Calculated properties

Crystal, Space group, System, Method, Remark, Result
Se in place of As at the interface of Ag(110) on GaAs(110), -, 2.2×10¹⁴ per cm², r²SCAN, a lone dopant may differ; an idealized interface; this method failed its lab check on Si and Ge, "electron barrier change due to interface doping, ΦBn(doped) − ΦBn(clean) -0.02 eV"
La3CoAlS7, P63, spins ferromagnetic, B1WC, -, net spin moment 0.25 μB per atom
NaYMgWO6, "P21, No. 4", calculated at 600 K, r²SCAN, -, lattice thermal conductivity (κl) along [100] 2.6 W/(m K); lattice thermal conductivity along the b axis 2.8 W/(m K); κ_lat (c axis) 2.2 W/(m K)
NiPd6Sb, "Fm-3m, No. 225", "double counting: fixed, bands: r2scan, kelvin: 600", "r²SCAN+DMFT at 600 K with a fixed double counting, paramagnetic", -, DMFT bandgap Eg in the PM phase 0.0 eV; maximum persistent local magnetic moment along one axis in the paramagnetic state (DMFT) 0.80 μ_B; max. local √⟨m_z²⟩ (DMFT) 1.04 μ_B
Cs2VBr4, I4/mmm, -, r²SCAN+U+rVV10, -, electron effective mass 1.50 m_e
BaGaSb, "P3m1, No. 156", calculated at 600 K, r²SCAN+rVV10, -, wavenumber below which modes carry 50% of the heat in a polycrystal with 100 nm grains 56 cm-1; wavenumber below which modes carry 90% of the heat in a polycrystal with 100 nm grains 91 cm-1
RbGdHgSe3, "Cmcm, No. 63", -, r²SCAN+rVV10 shifted to the HSE06 gap, -, "calculated absorption edge offset above Eg 0.10 eV; energy at which direct absorption first reaches 10 per micrometre 3.19 eV; absorption coefficient at 589 nm from direct transitions 0.00 per μm; ideal solar cell efficiency η (thickness L = 0.5 μm, direct absorption) 15.4 %"
BaPd2P4, "I4/mmm, No. 139", -, HSE06, -, lowest optical phonon frequency at Γ (imaginary shown as negative) 73.89 cm-1